Simulation summary

VRhGe (Pnma) by DFT-r2SCAN → resistivity times mean free path along worst axis 42.6 ×10⁻¹⁶ Ω m²